LuCu₄Al₈ (space group I4/mmm) / r2SCAN meta-GGA / distance to the convex hull 3 meV per atom / energy of cohesion 4.06 eV per atom / electronic density of states at the Fermi level N(EF) 0.26 per eV per atom / bare Sommerfeld coefficient 7.8 mJ/(mol K²) / crystallographic density Dx 5.58 g/cm3
CrTiTe₄ (space group C2/m) / r²SCAN+rVV10 / distance to the convex hull 14 meV per atom / energy of cohesion 3.71 eV per atom / electronic density of states at the Fermi level N(EF) 0.35 per eV per atom / bare Sommerfeld coefficient 4.98 mJ/(mol K²) / crystallographic density Dx 6.30 g/cm3 / ΔEf with SOC -0.595 eV per atom
Cr₃GeB₄ (space group P-6m2) / a learned potential, harmonic, on a structure that the potential relaxed and DFT didn't / edge ratio ν_high/ν_low of the lowest-lying vibrational band gap predicted by an ML potential (1 for a gapless spectrum) 1.04 / ZPE (MLIP) 83.8 meV per atom / vibrational entropy at 298 K by a learned potential 122.4 J/(mol K)
Y₃Co₂Ga₄ (space group C2/m) / r2SCAN meta-GGA / distance to the convex hull 33 meV per atom / energy of cohesion 4.25 eV per atom / electronic density of states at the Fermi level N(EF) 0.53 per eV per atom / bare Sommerfeld coefficient 11.25 mJ/(mol K²) / crystallographic density Dx 6.28 g/cm3